DFT results

| Formula | Symmetry | Method | Result |
|---|---|---|---|
| La(SeO3)2 | P2_1/c | DFT-r2SCAN | effective electron mass in the b direction 8.5 m₀; electron effective mass along c 15 m₀ |
| Pd3Te2(010) grown on BP(110) | - | r2SCAN+rVV10 | shortest nearest-neighbour distance across the interface 2.17 angstrom; interface dipole -0.836 eV |
| LuMg3Rh4 | R-3m | DFT-r2SCAN | bulk resistivity times mean free path along the axis where the product is largest 11.7 ×10⁻¹⁶ Ω m² |
| Ca2CoRh2Ir2B4 | Fmmm | DFT-r2SCAN | nearest-neighbour bond length d(Co–B) 2.03 angstrom; nearest-neighbour bond length d(Ir–B) 2.13 angstrom; nearest-neighbour bond length d(Rh–B) 2.21 angstrom; nearest-neighbour bond length d(Ca–B) 2.95 angstrom |